Simulation summary

TiCl2 (titanium dichloride) (R3m), two-dimensional crystal, 4 layers by PET-MAD-S 1.6+D3(BJ) (machine-learned potential) → cleavage energy E_cl 0.3 J m⁻²